{"formula": "CaLa2Cu9", "sg": "R-3m", "xc": "r²SCAN", "mean atoms-in-molecules (AIM) basin volume for Ca [Å3]": 13.3, "mean atoms-in-molecules (AIM) basin volume for La [Å3]": 21.4, "mean atoms-in-molecules (AIM) basin volume for Cu [Å3]": 15.7}
{"formula": "pseudocubic P4Si3", "sg": "#215", "xc": "r²SCAN", "mean atoms-in-molecules (AIM) basin volume for Si [Å3]": 9.3, "mean atoms-in-molecules (AIM) basin volume for P [Å3]": 25.8}